Calculated properties

Bi2TeS5 (space group Cmcm) by HSE06 + spin-orbit coupling -> conductivity-to-relaxation-time ratio (undoped, c direction, 300 K) 1.5e-05 ×10¹⁸ per Ω m s, conductivity-to-relaxation-time ratio (undoped, c direction, 600 K) 0.011 ×10¹⁸ per Ω m s, conductivity-to-relaxation-time ratio (undoped, c direction, 900 K) 0.11 ×10¹⁸ per Ω m s